DFT results

Task: estimate the GGA-PBEsol result for BaFe2Si2O8 in P-3, No. 147.
Answer: net magnetisation per formula unit 0.00 μB

Q: What does r²SCAN give for Fe4AlGe in C2/m?
A: The net magnetisation is 10.04 μB per formula unit.

Q: What does r2SCAN+rVV10 give for CdI2-type CoBr2?
A: The total spin moment per formula unit is 0.00 μB.

Q: What does r²SCAN give for Mo4Si in Pccm?
A: The net magnetic moment is 0.00 μB per formula unit.

Q: What does SCAN give for Fe3InSn2 in P6/mmm, No. 191 (remark: not the ground state)?
A: The net magnetic moment is 6.43 μB/formula unit.

Task: estimate the r2SCAN+rVV10 result for Zn3AlAs3 in C2/m.
Answer: net magnetic moment 0.00 μB/formula unit

Task: estimate the r2SCAN+rVV10 result for Ba6AuN in P-31m, No. 162.
Answer: net magnetisation 1.57 μB per formula unit

Task: estimate the r²SCAN result for CaRuCoO6 in P-31m (remark: another spin order may be lower).
Answer: magnetic moment per formula unit 4.66 μB

Q: What does r2SCAN+rVV10 give for AgSbSe2 in Cmc2_1, No. 36?
A: The net magnetisation is 0.00 μB per formula unit.

Task: estimate the r²SCAN result for IrCo3Ni in Cm, No. 8 (remark: another spin order may be lower).
Answer: magnetic moment 7.00 μB/formula unit

Task: estimate the r²SCAN result for Hf3Co in Cmcm, No. 63.
Answer: magnetic moment per formula unit 0.00 μB

Q: What does r²SCAN give for Ce3S4 in I-43d?
A: The net magnetic moment is 3.99 μB/formula unit.

Q: What does r2SCAN+rVV10 give for RbAuS3 in C2/c, No. 15?
A: The net moment per formula unit is 0.00 μB.

Task: estimate the r²SCAN result for ReB2-type RuB2.
Answer: magnetic moment 0.00 μB per formula unit

Q: What does r²SCAN give for Co2NiSi6 in P-3m1, No. 164?
A: The magnetic moment is 0.00 μB/formula unit.

Task: estimate the r2SCANh result for Li4Cu2Se3 in C2/m, No. 12.
Answer: magnetic moment 0.00 μB/formula unit